First-principles data

compound  symmetry  case  functional  remark  result
Ag2HgSnTeS3  Cm  -  r2SCAN+rVV10  -  electron DOS effective mass 0.068 m0; conduction band effective density of states N$_c$ at 300 K 4.4e+17 cm^-3; energy difference between the first and second conduction bands 2.08 eV; effective mass of holes 0.68 m0; m$_{dh}$* 2.7 m0; effective density of states in the valence band at 300 K 1.1e+20 cm^-3
AgMnCr4Se8  F-43m  -  r2SCAN meta-GGA  -  cell volume per atom 22 A^3/atom
Tl3TbAc2Te6  C2/m  -  HSE06 hybrid DFT  4f levels left out  calculated VBM–CBM gap 1.4 eV
Pd$_2$AgSe$_4$  No. 227  neutral antisite silver on the palladium sublattice, 56-atom supercell, elemental reference states  SCAN+rVV10  doubtful: it includes the strain energy of another functional's geometry  energy of formation 1.1 eV